DFT results

Within rVV10, Fe7C3 (space group Pnma) is found to have an E_f of 0.1 eV/atom.